DFT results

ScCuS2 (R-3m) / RPA@r²SCAN / formation energy per atom -1.5 eV per atom
CuTiP2 (P4/nmm) / DFT-r2SCAN / theoretical density 5.305 g/cm^3 / nearest-neighbor distance averaged over all atoms 2.451 Å / unit-cell parameter a 3.475 Å / c-axis lattice parameter 8.985 Å / Ti-site bond length averaged over the 8 nearest neighbours 2.600 Å
C14H10Cl2N2 (P21/c) / r²SCAN+rVV10 shifted to the HSE06 gap / n(589 nm) at 23° from the a axis 1.58 / n (λ = 589 nm, E at 26° to c) 2.30 / n (E ∥ b, λ = 589 nm) 2.43
B3 BeTe, -1% strain applied along the [001] axis / DFT-PBEsol / mean κ_lat (T = 300 K) 86.48 W/(m K) / κL perpendicular to c at 300 K 87.15 W/(m K) / lattice thermal conductivity κL along c at 300 K 85.16 W/(m K) / isotropic average of the lattice thermal conductivity tensor at 300 K in the absence of isotopic disorder 177.1 W/(m K)
Mg4SiGeO8 (F-43m) / DFT-r2SCAN / volume per atom 10 Å³/atom
HfMoP (P-62m) / DFT-r2SCAN / unscreened plasma energy ħω_pl 2.6 eV / Fermi-surface rms of the electron group velocity 0.35 ×10⁶ m/s / electron–phonon coupling-weighted log-average phonon energy ħω_log 21 meV / coupling-weighted RMS phonon energy 26 meV / product λ⟨ω²⟩ of electron-phonon coupling strength and mean-square phonon energy 180 meV² / median phonon energy weighted by α²F(ω)/ω 22 meV
Hf2Ta4Rh7GeSb5Te(310) (P1) / DFT-r2SCAN (remark: may be polar) / surface energy per unit area 1.8 J/m^2
LaCu6P2 (P4/mmm) / DFT-r2SCAN / shortest Cu–P bond length 2.30 Å / minimum Cu–Cu interatomic distance 2.51 Å / shortest La–P bond length 3.16 Å
MoPd2Au2 (P-3m1) / DFT-PBEsol / volume per atom 16 Å³/atom
Hf2Co3Si4(110) (Pbcn), Hf-terminated, with Si beneath / DFT-r2SCAN / mean in-plane tensile surface stress 3.1 N/m
SrPdFeAs2 (F222), uniaxial [001] strain of +2.4%, laterally clamped / DFT-PBEsol / net magnetization 0.0 μB/atom
CrTaAs2 (P-3m1) / HSEsol / DOS near EF (about ±0.4 eV) 0.354 states/eV per atom / highest Gamma-point phonon wavenumber of the calculated cell 268.4 cm^-1 / maximum local spin moment 3.403 μ_B
AgSnSeF (P4/nmm), electrons / r²SCAN+SOC (remark: The undoped crystal's own electrons and holes change the coefficient by 10 μV/K or more up to 10¹⁸ per cm³ at 900 K, and the second set's often at heavier doping and lower temperature too. Those values hang on the gap, and on giving electrons and holes the same relaxation time. r2SCAN usually makes a gap too narrow. HSE06 gives these bands a gap of 1.60 eV) / thermopower at 300 K for a doping level of 1e+18 cm⁻³ -545 μV K⁻¹ / thermopower at 300 K for a doping level of 1e+19 cm⁻³ -356 μV K⁻¹ / thermopower at 300 K for a doping level of 1e+20 cm⁻³ -208 μV K⁻¹ / thermopower at 300 K for a doping level of 1e+21 cm⁻³ -71 μV K⁻¹
GaAlO3 (Pna21) / DFT-r2SCAN / elastic constant C11 355 GPa / elastic constant C12 165 GPa / elastic constant C13 135 GPa / elastic constant C22 328 GPa / elastic constant C23 138 GPa / elastic constant C33 336 GPa
Ti2Mn3Si (P63/mmc) / DFT-r2SCAN (remark: the magnetic order is undecided) / maximum local magnetic moment 2.35 μ_B / magnetization 0.17 T / Fermi-level spin polarization magnitude 19 %
Ge3Si (R3m) / PBEsol on HSE06 bands+SOC (remark: doubtful) / 300 K electron mobility averaged over x, y and z 989.8 cm2/V·s / electron mobility (⊥ c, 300 K) 879.5 cm2/V·s / electron mobility parallel to c at 300 K 1211 cm2/V·s / average electron mobility in the strained plane at 300 K 879.5 cm2/V·s / μe at 300 K (⊥ strained plane) 1211 cm2/V·s; vs observed: Si0.25Ge0.75 (alloy, Fd-3m): electron mobility 370 cm²/(V s) (2.9e+16 carriers per cm³)
Li2Cd3Br8 (C2/m) / r²SCAN+rVV10 / cadmium 4d occupation number per atom 10 / mean energy of the filled cadmium 4d states measured from the valence band edge -7.09 eV / bromine 4p occupation number per atom 5.7 / mean energy of the filled bromine 4p states measured from the valence band edge -1.44 eV
SnNb2O6 (R3) / DFT-r2SCAN / electronic dielectric constant 5.42 / refractive index 2.33 / optical anisotropy Δn 0.041 / below-bandgap Fresnel reflectance 0.159 / αe 17.8 Å³ per formula unit / max. polar LO freq. 937 cm^-1
Ta3Sn (Cmcm) / DFT-HSE06 / wavenumber of the lowest-lying optical phonon at the Brillouin zone centre (negative if imaginary) -120.1 cm^-1
TiV5Au2 (P-4m2) / DFT-r2SCAN / net magnetization 0.0 μB/atom
PbMg5S4Se2 (P3m1) / DFT-r2SCAN / volume per atom 25 Å³/atom
Sc2InB2 (Cmmm) / DFT-r2SCAN / mean Bader basin volume V_Bader of Sc 10.8 Å^3 / mean Bader basin volume V_Bader of In 26.3 Å^3 / mean Bader basin volume V_Bader of B 12.7 Å^3
F-43m GaAs(100) on Pm-3m BaSnO3(100), fit 2 / r²SCAN+rVV10 with HSE06 band edges / valence band offset of GaAs with respect to BaSnO3 1.74 eV / conduction band offset of GaAs with respect to BaSnO3 0.457 eV
MgCN2 (R-3m), T/K = 600 / DFT-r2SCAN / CV 3.14 MJ/(m³ K)